Simulation summary

TiPSe, (001) film, about 12 Å thick (on the ordered crystal's own axes), with Te for the outermost Se by DFT-HSE06 -> calculated E_gap 0.00 eV
monoclinic Ba-Cu-Zn compound BaCuZn4 in C2/m by DFT-r2SCAN -> 400–700 nm absorption cross section per volume of a sphere in water in the small-particle limit 16 μm²/μm³, 700–1350 nm absorption cross section per volume of a sphere in water in the small-particle limit 4.1 μm²/μm³
monoclinic CuTiTe2 (copper titanium telluride) in P2_1/m by DFT-r2SCAN (remark: with spin-orbit coupling) -> ΔE vs. competing phases 31 meV per atom
RhPd2Bi4 in C2/m by DFT-r2SCAN -> density of states at the Fermi energy including spin-orbit interaction 0.47 per eV per atom
monoclinic C4H9NO2 in C2/c by r2SCAN+rVV10 -> shortest H–N distance 1.04 angstrom, shortest C–H distance 1.09 angstrom, shortest C–O distance 1.25 angstrom, shortest C–N distance 1.50 angstrom
triclinic C16H26Cl2N2O16 in P-1 by r2SCAN+rVV10 -> energy above the hull (EAH) 465 meV per atom, cohesive energy per atom 4.27 eV atom⁻¹, volumetric mass density 1.74 g/cm3
MgAl2O4 spinel in Fd-3m, -0.8% biaxial strain in the (111) plane by GLLB-SC -> calculated minimum direct energy gap 9.144 eV
orthorhombic Sr-Cu-In compound Sr2Cu2In in Immm by DFT-r2SCAN -> ε″ (interband, 0.5 eV) 46, ε″ (interband, 0.75 eV) 53, ε″ (interband, 1 eV) 54, ε″ (interband, 1.25 eV) 38, ε″ (interband, 1.5 eV) 17, ε″ (interband, 2 eV) 8.4
orthorhombic Ba11Sb10 (barium antimonide) in Immm by r2SCAN+rVV10 -> nearest-neighbour Sb–Sb distance 2.77 angstrom, shortest Ba–Sb distance 3.29 angstrom
Cs2HfClBr5 in I4mm by DFT-r2SCAN -> formation energy per atom -2.10 eV atom⁻¹
tetragonal Cu3 Ga3 Se8 Si1 in P-4, N_{Se} center, Wyckoff site 4h, x = 0.25, y = 0.25, z = 0.39 by r2SCAN with HSE06 band edges (remark: further charges may be stable) -> ZPL of the conduction-band-to-defect transition (initial charge state 0) 1.60 eV, Franck-Condon shift d_FC for capture of an electron by a center of charge 0 0.14 eV, average phonon energy for electron capture in charge state 0 58 meV, classical CC-diagram barrier to nonradiative electron trapping by a defect of charge 0 3.86 eV, emission maximum assuming radiative electron capture by a center of charge 0 1.46 eV, full width at half maximum of the emission band at room temperature for electron capture at charge 0 0.23 eV
hexagonal La-Ga-Al compound LaGaAl in P6_3/mmc, Ge_{Ga} center, 1/8 substitution by PET-OMAD-S (machine-learned potential) -> ΔE_sub -0.64 eV
SrBi2SnO6 in R3, at 4 GPa by r2SCANh -> calculated minimum direct energy gap 4.075 eV
monoclinic Sr3In4Ge2 (strontium indium germanide) in C2/m, (110) facet, 17.2 Å thick by r2SCAN+SOC -> vacuum work function 3.42 eV
Ca2MgO3 in P-3m1, interstitial O by DFT-HSE06 -> (+/0) CTL above the VBM 0.66 eV, (+/0) CTL below the CBM 5.08 eV, (0/2-) CTL above the VBM 3.61 eV, (0/2-) CTL below the CBM 2.12 eV
orthorhombic Y-Au-Zn compound Y3Au2Zn3 in Cmcm by HSE12 -> electronic density of states near the Fermi level (within about 0.4 eV) 0.553 states/eV per atom
orthorhombic ScFe4Si2 (scandium iron silicide) in Pnnm, (130) facet by DFT-r2SCAN -> surface energy per unit area 2.15 J/m^2
hexagonal Zr6AlTe2 (zirconium aluminum telluride) in P-62m by DFT-r2SCAN -> shortest Zr–Al distance 2.72 angstrom, shortest Zr–Te distance 2.93 angstrom
orthorhombic Ti-Nb-Ru compound TiNbRu in Cmcm by DFT-r2SCAN -> N_3d(E_F) of Ti in states/(eV·Ti atom) 0.42, N_4d(E_F) of Nb in states/(eV·Nb atom) 0.38, N_4d(E_F) of Ru in states/(eV·Ru atom) 0.15
NaCl-type LiI by LAK -> formation energy per atom -1.30 eV atom⁻¹; vs measured: formation enthalpy -270.41 kJ/mol (298.15 K)
tetragonal FeAl2N3 (iron aluminum nitride) in I-4m2, (102) facet by DFT-r2SCAN (remark: may be polar) -> surface energy per unit area 2.56 J/m^2
Zr2IrGe2 in P4/mbm by DFT-r2SCAN -> calculated electronic band gap E_g with SOC included 0.00 eV
P6/mmm YSi2(10-11) on Cmce P(010) by r2SCAN+rVV10 -> shortest nearest-neighbour distance across the interface 2.55 angstrom, interface dipole potential step ΔV -0.38 eV
orthorhombic ZrRhGe (zirconium rhodium germanide) in Pnma by DFT-r2SCAN -> N_4d(E_F) of Zr in states/(eV·Zr atom) 0.87, N_4d(E_F) of Rh in states/(eV·Rh atom) 0.62, N_4s(E_F) of Ge in states/(eV·Ge atom) 0.012, N_4p(E_F) of Ge in states/(eV·Ge atom) 0.26